Simulation summary

compound; symmetry; functional; formation energy relative to the convex hull [meV/atom]; E_coh [eV/atom]; DOS(EF) [per eV per atom]; bare Sommerfeld coefficient [mJ/(mol K²)]; ρ_calc [g/cm³]
SrMgIn3; I-4m2; r2SCAN; 0.0; 2.58; 0.23; 2.75; 5.43